fcc hafnium
functional: WC
cell volume: 86.97 Å³
number of atoms in the cell: 4
volume per atom: 21.74 Å³

orthorhombic lanthanum dititanate in #36
functional: r2SCAN
cell volume (44 atoms): 558.4 Å³
volume per atom: 12.69 Å³

ordered Cs0.5Rb0.25K0.25F in #10
functional: r2SCAN
unit-cell volume (8 atoms): 190.0 Å³

Cu3 In7 in #229
functional: r2SCAN
volume of the conventional unit cell: 837.6 Å³
number of atoms in the cell: 40

PdNiGeSi in Pmm2
functional: PBE
volume of the unit cell (4 atoms): 55.99 Å³

Ag3 Cu2 In1 in #187
functional: PW91
conventional cell volume (6 atoms): 100.9 Å³

Sr2NbN3 in C2/c
functional: PBEsol
cell volume V: 828.7 Å³
number of atoms in the cell: 48
volume per atom: 17.26 Å³

In1 O6 Sr2 V1 in #225
functional: PBE+D2
volume of the unit cell (Z = 4): 508.6 Å³
volume per atom: 12.72 Å³

Li2ZnI3Br in Pmn21
functional: r2SCAN+rVV10
unit cell volume: 451.8 Å³
number of atoms in the cell: 14

Cd1 Pb1 Te2 in #8
functional: PBEsol
volume of the unit cell (24 atoms): 720.7 Å³

Pd1 Ru3 in #221
functional: MACE-MPA-0 (machine-learned potential)
volume of the conventional unit cell: 56.75 Å³
number of atoms in the cell: 4
volume per atom: 14.19 Å³

hcp Pt in P63/mmc
functional: MS-PBEl
volume of the unit cell (2 atoms): 30.04 Å³

Ga1 La1 N2 in #122
functional: r2SCAN+rVV10
unit cell volume: 229.3 Å³
number of formula units Z: 4

ordered CdBe2Se1.5S1.5 in #1
functional: PET-OMAD-S (machine-learned potential)
cell volume V: 221.1 Å³
number of atoms in the cell: 12
volume per atom: 18.43 Å³

Hf1 O4 Pt1 in #12
functional: HSE06+D3
volume of the unit cell (12 atoms): 146.9 Å³

Pt7AgB in F-43m
functional: r2SCAN
unit-cell volume (Z = 4): 532.4 Å³
volume per atom: 14.79 Å³

YIn2N3 in P-3m1
functional: WC
cell volume V (Z = 1): 78.53 Å³
volume per atom: 13.09 Å³

Cl1 Ga1 S1 in #160
functional: r2SCAN+D3(BJ)
unit cell volume (hexagonal axes, Z = 3): 208.6 Å³
volume per atom: 23.18 Å³

Cu1 In1 Ni4 in #187
functional: PBEsol
unit-cell volume (Z = 1): 73.05 Å³

BiSbSe2Te in R3m
functional: PET-OMAD-S+D3(BJ) (machine-learned potential)
conventional cell volume (hexagonal axes, 15 atoms): 408.1 Å³

Ti3W4C7 in R-3m
functional: r2SCAN
unit cell volume (hexagonal axes, 42 atoms): 427.6 Å³

La2Pd4Ga3Al3 in P6/mmm
functional: PBEsol
cell volume V (12 atoms): 216.6 Å³
volume per atom: 18.05 Å³

Cd1 Na2 S4 Sn1 in #82
functional: HSE06
unit cell volume: 433.0 Å³
number of atoms in the cell: 16

Mg4 S1 Te3 in #160
functional: PBEsol
cell volume (hexagonal axes): 729.7 Å³
number of formula units Z: 3
volume per atom: 30.41 Å³

Lu3Zr in Pm-3m
functional: LDA
volume of the unit cell (4 atoms): 97.46 Å³

C3 Ge1 Si2 in #36
functional: r2SCAN
volume of the unit cell: 260.2 Å³
number of atoms in the cell: 24

Au1 Ca1 Pd1 in #74
functional: PET-OMat-S (machine-learned potential)
cell volume: 244.9 Å³
number of atoms in the cell: 12

Ge1 In1 Te2 in #166
functional: r2SCAN
unit-cell volume (hexagonal axes): 340.2 Å³
number of formula units Z: 3
volume per atom: 28.35 Å³

CsTaS3 in P63mc
functional: PET-OMat-S (machine-learned potential)
cell volume: 300.7 Å³
number of atoms in the cell: 10

Ba3S2Se in P-3m1
functional: MS-B86bl
unit cell volume (6 atoms): 210.1 Å³

La2PtCdGe2 in P-6m2
functional: PBEsol
unit cell volume (6 atoms): 141.7 Å³

Ag4 Ba1 Zn4 in #87
functional: r2SCAN
volume of the conventional unit cell (18 atoms): 381.4 Å³
volume per atom: 21.19 Å³